At the GGA-PBEsol level, AlBBe (#216) (wavelength: 250, thickness: 10) shows a reflectance at 250 nm of 68 %, a negative of the ratio of the real to the imaginary part of the permittivity at 250 nm of 0.48, a color coordinate L* of 68, an a* of -2, a yellowness (b*) of -4 and a CIELAB chroma of 4.